Calculated properties

PBE predicts that hexagonal Au₃Mg (P6₃/mmc, hexagonal) has a volume of the unit cell (8 atoms) of 142.0 Å³.